PET-OMat-S+D3(BJ) (machine-learned potential) run on Mg₂SnSiN₄ in #7 finished: unit cell volume = 195.2 Å³, number of atoms in the cell = 16, volume per atom = 12.20 Å³
GGA-PBEsol run on Zr₆CuCd₂ in #189 finished: unit cell volume = 186.0 Å³, number of formula units Z = 1, volume per atom = 20.67 Å³